CuIn₂Bi (space group R3m)
functional: MACE-MPA-0 (machine-learned potential)
cell volume (hexagonal axes): 304.2 Å³
number of formula units Z: 3

Rb₂CuBi (space group Cmcm)
functional: HSE06
cell volume (16 atoms): 620.7 Å³
volume per atom: 38.79 Å³

Ta₂WCo₅ (space group Pmmm)
functional: PBEsol
cell volume: 98.85 Å³
number of atoms in the cell: 8
volume per atom: 12.36 Å³

K3Ag2AuAs2 (space group P21/m)
functional: PET-OMat-S (machine-learned potential)
cell volume (Z = 2): 463.9 Å³
volume per atom: 28.99 Å³

W3In (space group Cmcm)
functional: r²SCAN
cell volume: 2968 Å³
number of formula units Z: 40
volume per atom: 18.55 Å³

RbLiMgSe₂ (space group I4̄m2)
functional: optB86b-vdW
cell volume (Z = 2): 257.9 Å³

TaSiC₂ (space group P3m1)
functional: LDA
cell volume: 47.73 Å³
number of atoms in the cell: 4

ScBi (space group P213)
functional: mBEEF
cell volume: 203.9 Å³
number of atoms in the cell: 8

LaBiO2Se (space group I41/amd)
functional: HSE06
cell volume (Z = 8): 772.4 Å³

Zn₂Mo₃O₈ (space group R3m)
functional: r²SCAN
cell volume (hexagonal axes, 39 atoms): 450.8 Å³

La₂AlInO₆ (space group R3̄)
functional: r²SCAN
cell volume (hexagonal axes): 373.5 Å³
number of atoms in the cell: 30
volume per atom: 12.45 Å³

BaCaZr2O6 (space group P4/mmm)
functional: LDA
cell volume: 137.2 Å³
number of formula units Z: 1

Ba3In2O6 (space group I4/mmm)
functional: HSE12
cell volume: 377.8 Å³
number of formula units Z: 2

CaCoSi (space group P4/nmm)
functional: r²SCAN
cell volume: 114.7 Å³
number of formula units Z: 2
volume per atom: 19.12 Å³

HfV5Sn2 (space group P-4m2)
functional: r²SCAN
cell volume: 129.0 Å³
number of formula units Z: 1
volume per atom: 16.13 Å³

Na₂CaTeI₂ (space group I4/mmm)
functional: r2SCAN+rVV10
cell volume: 387.1 Å³
number of formula units Z: 2
volume per atom: 32.26 Å³

In₃SbTe₂ (IST) (space group I4/mmm)
functional: r²SCAN
cell volume (Z = 2): 352.5 Å³

Ta₃W₂Ru (space group P4/mmm)
functional: PET-OMAD-S (machine-learned potential)
cell volume (Z = 1): 97.18 Å³
volume per atom: 16.20 Å³

A15 tantalum
functional: BEEF-vdW
cell volume (8 atoms): 150.3 Å³

ZnBiAlS4 (space group I-4)
functional: PET-MAD-S 1.6+D3(BJ) (machine-learned potential)
cell volume (14 atoms): 336.8 Å³

LaAgIn5 (space group P4/mmm)
functional: r²SCAN
cell volume: 181.0 Å³
number of formula units Z: 1

delafossite PdCoO₂
functional: LAK
cell volume (hexagonal axes): 130.5 Å³
number of formula units Z: 3
volume per atom: 10.87 Å³

CsKPtF₆ (space group F4̄3m)
functional: PBE
cell volume: 730.5 Å³
number of formula units Z: 4
volume per atom: 20.29 Å³

Ti₄NiInN₂ (space group P6̄m2)
functional: r²SCAN
cell volume: 104.2 Å³
number of atoms in the cell: 8
volume per atom: 13.03 Å³

Ag₂HgGeTe₃S (space group Cm)
functional: HSE06
cell volume (16 atoms): 483.7 Å³
volume per atom: 30.23 Å³

Zn₃Sb₂ (trizinc diantimonide) (space group Pn3̄m)
functional: SevenNet-l3i5 (machine-learned potential)
cell volume (10 atoms): 254.7 Å³

Mg3Hg2ZnS6 (space group P3m1)
functional: HSE06
cell volume (12 atoms): 279.9 Å³

Pb₂Cd₃Se₃Te₂ (space group R3m)
functional: PBEsol
cell volume (hexagonal axes, Z = 3): 1030 Å³

Ti₃PdPt₂In₂Al (space group Amm2)
functional: r²SCAN
cell volume (Z = 2): 303.1 Å³

TiCr₄Re₂₄ (space group I4̄3m)
functional: PBE
cell volume: 879.3 Å³
number of atoms in the cell: 58

V₃Si (trivanadium silicide) (space group Fm3̄m)
functional: SevenNet-l3i5 (machine-learned potential)
cell volume: 207.8 Å³
number of formula units Z: 4
volume per atom: 12.99 Å³

LuMnO₂(BO₃) (space group P1̄)
functional: r2SCAN+U
cell volume: 168.0 Å³
number of atoms in the cell: 16